{"formula": "BaCuFeLuO5", "sg": "P4mm", "xc": "r2SCAN+U", "highest spin moment in any atom-centred sphere [μ_B]": 3.72}
{"formula": "C3Ti2V2", "sg": "C2/m", "xc": "DFT-r2SCAN", "formation enthalpy [eV/atom]": -0.8}
{"formula": "Sr2CoZrO6", "sg": "Fm-3m", "xc": "r2SCAN+U", "average Bader volume of Sr [Å³]": 15.7, "average Bader volume of Co [Å³]": 6.5, "average Bader volume of Zr [Å³]": 9.6, "average Bader volume of O [Å³]": 12.3}
{"formula": "Co2CrSi2V(10-1) surface", "sg": "P21/m", "xc": "DFT-PBEsol", "work function [eV]": 4.5}
{"formula": "NaCl(110)/Au2O3(110) interface", "xc": "r2SCAN+rVV10 with HSE06 band edges", "valence band offset ΔEv (positive if lower in Au2O3) [eV]": -1.48, "conduction band offset ΔEc (positive if lower in Au2O3) [eV]": 2.70}
{"formula": "Ba3Sb2Se7", "sg": "C2/c", "xc": "r2SCAN+rVV10", "normalized first moment of the occupied Se 4p projected density of states about the VBM [eV]": -1.71}
{"formula": "AgInSe4Si", "sg": "I-4", "xc": "DFT-r2SCAN", "C13 [GPa]": 27.45, "C33 [GPa]": 47.89, "C44 [GPa]": 24.46, "VRH Poisson's ratio": 0.272, "isotropic aggregate VP [km/s]": 3.365, "aggregate shear-wave velocity VS [km/s]": 1.882}
{"formula": "CN2NbW2", "sg": "Amm2", "case": "under uniaxial strain of -3% in the [100] direction", "xc": "DFT (LDA)", "calculated bandgap [eV]": 0.0}
{"formula": "As3GeInZn", "sg": "Cm", "case": "biaxially strained by +1.5% in the (001) plane", "xc": "MACE-MPA-0 (machine-learned potential)", "E(ε) − E(0) [meV/atom]": 2.529, "average in-plane normal stress (+ tensile, − compressive) [GPa]": 1.050}
{"formula": "amorphous Cu46Zr46Al8 (at.%)", "xc": "DFT-r2SCAN", "remark": "a learned potential made the glass", "harmonic specific heat at 100 K [kJ/(kg K)]": 0.227, "harmonic specific heat at 150 K [kJ/(kg K)]": 0.279, "harmonic specific heat at 200 K [kJ/(kg K)]": 0.303, "harmonic specific heat at 250 K [kJ/(kg K)]": 0.315, "harmonic specific heat at 300 K [kJ/(kg K)]": 0.322, "harmonic specific heat at 400 K [kJ/(kg K)]": 0.330}
{"formula": "CoLa2Ru2", "sg": "Immm", "xc": "DFT-r2SCAN", "worst-axis resistivity scaling figure of merit ρ0 × λ [×10⁻¹⁶ Ω m²]": 20.2, "current spin polarization [%]": -12}
{"formula": "AtBrIn", "sg": "Cm", "xc": "r2SCAN+rVV10", "energy above the ground-state hull [meV/atom]": 36, "calculated density [g/cm3]": 5.57, "E_form (SOC) [eV/atom]": -0.596}
{"formula": "LiCrAsO", "sg": "Pmma", "xc": "DFT-r2SCAN", "saturation magnetization [T]": 0.42, "Fermi-level spin polarization [%]": 64}
{"formula": "D019 Fe3Ge", "case": "T/K = 300", "xc": "DFT-r2SCAN", "third-order anharmonic force in classically sampled thermal configurations as a percent of the harmonic force": 18, "% of heat-carrying phonon scattering from 4ph processes": 8, "wave-like tunneling share of κL in percent": 8}
{"formula": "MgGeP2(001)/InP(100) junction", "xc": "r2SCAN+rVV10", "minimum atom–atom distance between film and substrate [Å]": 2.34}
{"formula": "CoS3TlZr", "sg": "P21/m", "xc": "DFT-r2SCAN", "mean Co spin moment together with the spin it induces in its surroundings [μ_B]": 1.8}
{"formula": "BaGe2P2", "sg": "P42mc", "case": "germanium monovacancy (V_Ge), Wyckoff site 4e at 0.17, 0.5, 0.62, growth conditions giving the lowest defect formation energy", "xc": "r2SCAN with HSE06 band edges", "E_form (EF at midgap) [eV]": 1.39}
{"formula": "Cr2Cu3IrO6", "sg": "C2/m", "xc": "DFT-r2SCAN", "calculated bandgap [eV]": 1.6}
{"formula": "BaGe2LaRu2", "sg": "P4mm", "xc": "DFT-HSE06", "D(E) averaged from about 0.4 eV below to about 0.4 eV above EF [states/eV per atom]": 0.504}
{"formula": "Hf4TiZn5", "sg": "P4/mmm", "xc": "DFT-r2SCAN", "magnetic moment [μ_B/atom]": 0.0}
{"formula": "BaCa3S4", "sg": "Cmmm", "case": "Imma-ordered", "xc": "DFT-PBEsol", "average volume per atom [Å³/atom]": 25}
{"formula": "Ag2Ca6Ga", "sg": "Fmmm", "xc": "DFT-r2SCAN", "imaginary part of the interband dielectric function at 3 eV": 2.9, "imaginary part of the interband dielectric function at 5 eV": 3.7}
{"formula": "CdMgSSe", "sg": "R3m", "xc": "r2SCAN+rVV10", "ratio of bulk to shear moduli (K/G)": 3.30, "speed of longitudinal sound waves [km/s]": 4.40, "shear-wave speed cs [km/s]": 2.04, "Debye-averaged speed of sound [km/s]": 2.30, "ΘD [K]": 233, "minimal lattice thermal conductivity (k_min) [W/m-K]": 0.55}
{"formula": "CdPSbSr2", "sg": "Cmc21", "xc": "r2SCAN+rVV10", "average volume per atom [Å³/atom]": 30}